* K₂LaBiS₄ (P2/m): r²SCAN+rVV10 occupation n_3p per K atom 6.0, DOS-weighted average of E − E_VBM over occupied K 3p states -12.78 eV, occupation n_5d per La atom 1.7, occupation n_4f per La atom 0.2, DOS-weighted average of E − E_VBM over occupied La 4f states -0.87 eV, occupation n_6s per Bi atom 2.0
* BaAs₂Te₄ (Fdd2): r²SCAN+rVV10 occupation n_5s per Te atom 1.9, DOS-weighted average of E − E_VBM over occupied Te 5s states -10.75 eV, occupation n_5p per Te atom 4.4, DOS-weighted average of E − E_VBM over occupied Te 5p states -2.35 eV
* La(SeO₃)F (P1̄): DFT-r2SCAN occupation n_5d per La atom 1.0, DOS-weighted average of E − E_VBM over occupied La 5d states -3.20 eV, occupation n_4f per La atom 0.2, DOS-weighted average of E − E_VBM over occupied La 4f states -2.31 eV, occupation n_4p per Se atom 2.1, DOS-weighted average of E − E_VBM over occupied Se 4p states -4.51 eV
* C3H10ClN3S (P-1): r²SCAN+rVV10 occupation n_3p per S atom 4.4, DOS-weighted average of E − E_VBM over occupied S 3p states -1.61 eV, occupation n_3p per Cl atom 5.7, DOS-weighted average of E − E_VBM over occupied Cl 3p states -1.68 eV
* Mo₃CrRh₄ (I4/mmm): DFT-r2SCAN occupation n_4d per Mo atom 5.1, occupied Mo 4d band center relative to the Fermi level -2.86 eV, occupation n_3d per Cr atom 5.0, occupied Cr 3d band center relative to the Fermi level -2.09 eV, occupation n_4d per Rh atom 8.2, occupied Rh 4d band center relative to the Fermi level -3.22 eV
* MnH₂S₂ (C2/m): r²SCAN+rVV10 occupation n_3d per Mn atom 5.3, DOS-weighted average of E − E_VBM over occupied Mn 3d states -3.67 eV, occupation n_1s per H atom 1.0, DOS-weighted average of E − E_VBM over occupied H 1s states -5.00 eV, occupation n_3p per S atom 4.5, DOS-weighted average of E − E_VBM over occupied S 3p states -3.25 eV
* TmCoC₂ (Amm2): DFT-r2SCAN occupation n_5d per Tm atom 2.0, occupied Tm 5d band center relative to the Fermi level -4.10 eV, occupation n_3d per Co atom 7.8, occupied Co 3d band center relative to the Fermi level -1.91 eV, occupation n_2p per C atom 3.3, occupied C 2p band center relative to the Fermi level -5.28 eV
* La2Cu2Ag (Cmmm): DFT-r2SCAN occupation n_5d per La atom 2.4, occupied La 5d band center relative to the Fermi level -2.00 eV, occupation n_4f per La atom 0.2, occupied La 4f band center relative to the Fermi level -1.77 eV, occupation n_3d per Cu atom 9.7, occupied Cu 3d band center relative to the Fermi level -3.33 eV
* Bi₂NiHfO₆ (P2₁/c): r²SCAN+U occupation n_6s per Bi atom 1.8, DOS-weighted average of E − E_VBM over occupied Bi 6s states -8.23 eV, occupation n_6p per Bi atom 1.3, DOS-weighted average of E − E_VBM over occupied Bi 6p states -4.01 eV, occupation n_3d per Ni atom 8.2, DOS-weighted average of E − E_VBM over occupied Ni 3d states -2.89 eV
* PdAu (C2/m): DFT-r2SCAN occupation n_4d per Pd atom 9.4, occupied Pd 4d band center relative to the Fermi level -2.00 eV, occupation n_5d per Au atom 9.7, occupied Au 5d band center relative to the Fermi level -3.91 eV
* GaVS₂ (P6̄m2): DFT-r2SCAN occupation n_4s per Ga atom 1.3, occupied Ga 4s band center relative to the Fermi level -5.39 eV, occupation n_4p per Ga atom 1.6, occupation n_3d per V atom 4.0, occupied V 3d band center relative to the Fermi level -2.50 eV, occupation n_3p per S atom 4.4
* La3SnS2 (Immm): r²SCAN+rVV10 occupation n_5d per La atom 2.0, occupation n_4f per La atom 0.2, occupied La 4f band center relative to the Fermi level -2.09 eV, occupation n_5s per Sn atom 1.3, occupied Sn 5s band center relative to the Fermi level -6.96 eV, occupation n_5p per Sn atom 2.9
* FeSc4Br5 (P42/nnm): r²SCAN+rVV10 occupation n_3d per Fe atom 6.9, DOS-weighted average of E − E_VBM over occupied Fe 3d states -1.26 eV, occupation n_3d per Sc atom 1.8, DOS-weighted average of E − E_VBM over occupied Sc 3d states -1.97 eV, occupation n_4p per Br atom 5.4, DOS-weighted average of E − E_VBM over occupied Br 4p states -5.01 eV
* Rb₃YU₂Te₆ (C2/m): r²SCAN+rVV10 occupation n_5s per Te atom 1.7, DOS-weighted average of E − E_VBM over occupied Te 5s states -11.12 eV, occupation n_5p per Te atom 4.7, DOS-weighted average of E − E_VBM over occupied Te 5p states -2.77 eV
* CrPd₁₂In₃ (P4/mmm): DFT-r2SCAN occupation n_5p per In atom 1.9, occupied In 5p band center relative to the Fermi level -3.66 eV
* Zr₈C₃ON₃ (R3̄m): DFT-r2SCAN occupation n_4d per Zr atom 2.6, occupied Zr 4d band center relative to the Fermi level -3.55 eV, occupation n_2p per C atom 3.3, occupied C 2p band center relative to the Fermi level -3.52 eV, occupation n_2p per O atom 4.8, occupied O 2p band center relative to the Fermi level -7.71 eV
* Zr₃Cu₄Sn₂ (P6̄2m): DFT-r2SCAN occupation n_4d per Zr atom 3.2, occupied Zr 4d band center relative to the Fermi level -2.18 eV, occupation n_3d per Cu atom 9.7, occupied Cu 3d band center relative to the Fermi level -3.28 eV, occupation n_5s per Sn atom 1.3, occupied Sn 5s band center relative to the Fermi level -8.32 eV
* Eu₂Cr₂O₇ (C2/m): r²SCAN+U occupation n_5d per Eu atom 1.0, occupied Eu 5d band center relative to the Fermi level -4.45 eV, occupation n_4f per Eu atom 6.4, occupied Eu 4f band center relative to the Fermi level -0.79 eV, occupation n_3d per Cr atom 3.9, occupied Cr 3d band center relative to the Fermi level -4.45 eV
* Sc₄AuC₃ (P6₃/mmc): DFT-r2SCAN occupation n_3d per Sc atom 1.7, occupation n_5d per Au atom 9.7, occupied Au 5d band center relative to the Fermi level -4.54 eV, occupation n_2p per C atom 3.4, occupied C 2p band center relative to the Fermi level -1.32 eV
* PdPtSb (P4/nmm): DFT-r2SCAN occupation n_4d per Pd atom 9.4, occupied Pd 4d band center relative to the Fermi level -3.03 eV, occupation n_5d per Pt atom 9.1, occupied Pt 5d band center relative to the Fermi level -3.87 eV, occupation n_5s per Sb atom 1.6, occupied Sb 5s band center relative to the Fermi level -10.27 eV
* Pd₆AuTe (Fm3̄m): DFT-r2SCAN occupation n_5p per Te atom 3.7, occupied Te 5p band center relative to the Fermi level -5.71 eV
* Zr₂Pd₂AgAuIn₂ (P4̄m2): DFT-r2SCAN occupation n_5d per Au atom 9.5, occupied Au 5d band center relative to the Fermi level -5.36 eV, occupation n_5s per In atom 1.2, occupied In 5s band center relative to the Fermi level -6.43 eV, occupation n_5p per In atom 2.6, occupied In 5p band center relative to the Fermi level -3.06 eV
* TlSn₂Cl₆ (C2/m): r²SCAN+rVV10 occupation n_3p per Cl atom 5.4, occupied Cl 3p band center relative to the Fermi level -3.18 eV
* Hf₄Ni₂AsP (Pm): DFT-r2SCAN occupation n_5d per Hf atom 3.1, occupied Hf 5d band center relative to the Fermi level -2.43 eV, occupation n_3d per Ni atom 8.7, occupied Ni 3d band center relative to the Fermi level -2.50 eV, occupation n_4s per As atom 1.5, occupied As 4s band center relative to the Fermi level -12.41 eV
* ScPd₄Au (Cmmm): DFT-r2SCAN occupation n_3d per Sc atom 1.7, occupied Sc 3d band center relative to the Fermi level -2.97 eV, occupation n_4d per Pd atom 9.4, occupied Pd 4d band center relative to the Fermi level -2.62 eV, occupation n_5d per Au atom 9.6, occupied Au 5d band center relative to the Fermi level -4.96 eV
* LaBi3S6 (P21/m): r²SCAN+rVV10 occupation n_3p per S atom 4.7, DOS-weighted average of E − E_VBM over occupied S 3p states -2.21 eV
* ScAsSe (I4/mmm): DFT-r2SCAN occupation n_3d per Sc atom 1.7, occupation n_4s per As atom 1.7, occupied As 4s band center relative to the Fermi level -10.80 eV, occupation n_4p per As atom 3.5, occupation n_4p per Se atom 4.7, occupied Se 4p band center relative to the Fermi level -2.95 eV
* CsK₂CoH₆ (R3̄): DFT-r2SCAN occupation n_5p per Cs atom 5.9, DOS-weighted average of E − E_VBM over occupied Cs 5p states -9.38 eV, occupation n_3p per K atom 6.0, DOS-weighted average of E − E_VBM over occupied K 3p states -14.24 eV, occupation n_3d per Co atom 7.9, DOS-weighted average of E − E_VBM over occupied Co 3d states -0.58 eV
* Sb4O5Br2 (P21/c): DFT-r2SCAN occupation n_4p per Br atom 5.5, DOS-weighted average of E − E_VBM over occupied Br 4p states -1.64 eV
* Ca₃Au (P2₁/m): DFT-r2SCAN occupation n_5d per Au atom 9.9, occupied Au 5d band center relative to the Fermi level -4.92 eV
* C₁₄H₁₂ClNO₂ (P1̄): r²SCAN+rVV10 occupation n_2p per N atom 3.6, DOS-weighted average of E − E_VBM over occupied N 2p states -5.90 eV, occupation n_3p per Cl atom 5.1, DOS-weighted average of E − E_VBM over occupied Cl 3p states -3.75 eV
* Nb₂Ru₄Zn₃ (P3̄m1): DFT-r2SCAN occupation n_4d per Nb atom 4.2, occupied Nb 4d band center relative to the Fermi level -2.94 eV, occupation n_4d per Ru atom 7.5, occupied Ru 4d band center relative to the Fermi level -2.50 eV, occupation n_3d per Zn atom 9.9, occupied Zn 3d band center relative to the Fermi level -7.19 eV